Compound, Space group, Theory, Unit cell volume (12 atoms) [Å³]
MnPt9Au2, "P4/mmm, tetragonal", PET-OMat-S (machine-learned potential), 189.6